Computed values

We ran r2SCAN+rVV10 shifted to the HSE06 gap on CsVAt3 (P63/mmc) and found that its RI at 589 nm (polarization ⊥ c) is 2.12 and its refractive index along the c axis at 589 nm is 2.15.
When C$_{22}$H$_{16}$O$_{2}$ (Pc, #7) is calculated with r2SCAN+rVV10 shifted to the HSE06 gap, the threshold energy for direct absorption of 1 per micrometer is 3.11 eV, the calculated blueshift of the absorption onset from the bandgap is 0.14 eV, the threshold energy for direct absorption of 10 per micrometer is 3.36 eV, the α$_{direct}$ at λ = 589 nm is 0.00 per μm and the maximum theoretical PV efficiency for a 0.5-micrometer-thick absorber (direct absorption only) is 3.3 %.
When La2Ni3PdGa2 (P3m1) is calculated with DFT-r2SCAN, the imaginary dielectric function ε$_{2}$ (interband only) at 0.5 eV is 62, the imaginary dielectric function ε$_{2}$ (interband only) at 0.75 eV is 35, the imaginary dielectric function ε$_{2}$ (interband only) at 1 eV is 23, the imaginary dielectric function ε$_{2}$ (interband only) at 1.25 eV is 16, the imaginary dielectric function ε$_{2}$ (interband only) at 1.5 eV is 15 and the imaginary dielectric function ε$_{2}$ (interband only) at 2 eV is 18.
We ran r2SCAN+U+rVV10 on Na$_{2}$Mn$_{3}$Br$_{6}$Cl$_{2}$ (R-3m, #166) and found that its energy above the convex hull is 30 meV/atom and its ρ is 3.56 g/cc.
We ran DFT-HSE06 on Rb$_{2}$AgSc$_{3}$F$_{12}$ (R-3m, #166) and found that its calculated E$_{g}$ is 5.53 eV.
We ran DFT-r2SCAN on Ta$_{2}$MoPd (P4/mmm, #123) and found that its electron occupation of the 5d subshell per tantalum atom is 3.8, its band center ε_5d − E$_{F}$ of occupied Ta states is -2.70 eV, its electron occupation of the 4d subshell per molybdenum atom is 5.4, its band center ε_4d − E$_{F}$ of occupied Mo states is -2.54 eV, its electron occupation of the 4d subshell per palladium atom is 9.1 and its band center ε_4d − E$_{F}$ of occupied Pd states is -4.10 eV.
When PrAs (praseodymium monoarsenide) (P4/mmm, #123) is calculated with r2SCAN+rVV10, the R at λ = 450 nm is 45 %, the R at λ = 550 nm is 49 %, the R at λ = 633 nm is 46 % and the R at λ = 650 nm is 46 %.
When HfTi2Ni4Sb4 (I-42m) is calculated with r2SCAN with spin–orbit coupling (remark: The undoped crystal's own electrons and holes change the coefficient by 10 μV/K or more up to 10¹⁸ per cm³ at 600 K and up to 10¹⁹ at 900 K, and the second set's often at heavier doping and lower temperature too. Those values, of which some even have their sign reversed, hang on the gap, and on giving electrons and holes the same relaxation time. HSE06 gives these bands a gap of 0.88 eV), the undoped conductivity σ along lattice vector a divided by scattering time τ at 600 K is 0.0078 ×10¹⁸ per Ω m s, the undoped conductivity σ along lattice vector a divided by scattering time τ at 900 K is 0.17 ×10¹⁸ per Ω m s, the σ$_{cc}$/τ at zero doping and T = 600 K is 0.014 ×10¹⁸ per Ω m s and the σ$_{cc}$/τ at zero doping and T = 900 K is 0.28 ×10¹⁸ per Ω m s.
We ran r2SCAN+rVV10 on the (20-1) surface of Ag2ZrTe3 (C2/m) (ending in Te over Te and Zr) and found that its surface energy per unit area is 0.28 J/m^2.
When GdTmH$_{2}$Cl$_{4}$ (P-6m2, #187) is calculated with DFT-HSE06 (remark: 4f levels left out), the calculated smallest direct gap is 5.31 eV.
When Cs2H2FCl3 (Fmm2) is calculated with DFT-r2SCAN, the distance from cesium to the furthest atom in its first coordination sphere is 3.543 Å.
When BaLaCuSe$_{2}$S (Cmcm, #63) is calculated with r2SCAN+rVV10 and r2SCAN, the Fröhlich α (electrons) is 1.52, the conduction-band polaron binding energy is 38 meV, the e⁻ polaron eff. mass is 0.78 m_0, the Fröhlich α (holes) is 1.84, the E$_{b}$ (hole polaron) is 46 meV and the hole polaron effective mass is 1.2 m_0.
We ran r2SCAN+rVV10 with HSE06 band edges on the point defect Ni$_\text{W}$ in 2H-tungsten disulphide (P6$_{3}$/mmc, #194) (at the chemical potential limit most favorable to the defect) and found that its defect formation energy at mid-gap is 2.78 eV.
When K$_{3}$Ba$_{6}$SbAs$_{2}$O$_{3}$ (C2/m, #12) is calculated with DFT-PBEsol, the average volume per atom is 28.5 A^3/atom.
We ran DFT-r2SCAN on Th4Mn2Ni8Be3Si3As4N4 (I4/mmm) and found that its calculated E$_{g}$ is 0.00 eV.
When RbHSeO$_{4}$ (rubidium hydrogen selenate) (P1, #1) is calculated with DFT-r2SCAN, the bulk-to-shear modulus ratio is 1.93, the speed of sound (longitudinal) is 3.15 km/s, the v$_{t}$ is 1.74 km/s, the Debye sound velocity v$_{D}$ is 1.94 km/s, the Debye temperature T$_{D}$ is 229 K and the amorphous limit of the lattice thermal conductivity is 0.58 W m-1 K-1.